{"compound": "Li2P2Sn", "space_group": "P-3m1", "method": "PBEsol", "unit cell volume [Å³]": 88.21, "number of formula units Z": 1}
{"compound": "AsFO", "space_group": "P-1", "method": "HSE06+D3", "unit cell volume [Å³]": 98.84, "number of formula units Z": 2, "volume per atom [Å³]": 16.47}
{"compound": "C6H12Te2", "space_group": "P-1", "method": "rVV10", "unit cell volume (Z = 2) [Å³]": 449.4}
{"compound": "Ba2O5PbSr", "space_group": "P-42m", "method": "r²SCAN", "unit cell volume [Å³]": 182.4, "number of formula units Z": 1}